Computed values

According to r2SCAN meta-GGA, Cu₂BaP₄ (space group Fddd) has an elastic tensor component C44 of 39.2 GPa, an elastic tensor component C55 of 58.5 GPa and an elastic tensor component C66 of 37.0 GPa. According to SevenNet-l3i5 (machine-learned potential), CoHfGe₂Si₂ (space group R3m) has a compression modulus of 131 GPa. According to HSE06 hybrid DFT, substitutional carbon on the oxygen site in Zr₁₆.₆₇Si₁₆.₆₇O₆₆.₆₇ glass (remark: this method failed its lab check; a learned potential made the glass) has a standard deviation of the (+2/+1) charge transition level above the VBM across sites of 0.30 eV, a standard deviation of the (+1/0) charge transition level above the VBM across sites of 0.51 eV, a standard deviation of the (0/-1) charge transition level above the VBM across sites of 0.30 eV, a standard deviation of the (-1/-2) charge transition level above the VBM across sites of 0.62 eV, a standard deviation of the (+2/0) charge transition level above the VBM across sites of 0.21 eV and a standard deviation of the (+1/-1) charge transition level above the VBM across sites of 0.33 eV. At the r2SCAN meta-GGA level, Al₃Zn₂Ag₃ (space group P-1) shows a shortest Ag–Al bond length of 2.72 Å and a distance between nearest zinc atoms of 2.72 Å. According to r2SCAN meta-GGA, a (110)-oriented surface of Gd₂Ti₂O₇ (gadolinium titanate) (space group Fd-3m) (top layer half a layer of GdTi, then 2 O) has an energy of occupied surface states above the valence band maximum of 0.21 eV and a mean tensile surface stress (τ11 + τ22)/2 of 1.2 N/m. According to r2SCAN+rVV10, C₂₂H₂₄Cd₂N₆O₁₄ (space group P-1) has a calculated band gap Eg of 3.26 eV. At the HSE06 hybrid DFT level, Heusler FeCo₂Si (+2.25% biaxial strain parallel to (001)) shows a frequency of the lowest Γ-point optical mode (negative values denote imaginary frequencies) of 234.5 cm-1. According to r2SCAN meta-GGA, a (0001)-oriented surface of GaInTeO₆ (space group P312) (remark: may be polar) has a specific surface energy of 2.42 J/m².